Q: What does DFT (r2SCAN) give for LaMg11Pd (C2/m)?
A: The stiffness matrix element C44 is 44.0 GPa, the stiffness matrix element C55 is 26.6 GPa, the stiffness matrix element C66 is 18.5 GPa, the stiffness matrix element C15 is 2.1 GPa, the stiffness matrix element C25 is -6.0 GPa and the stiffness matrix element C35 is 2.0 GPa.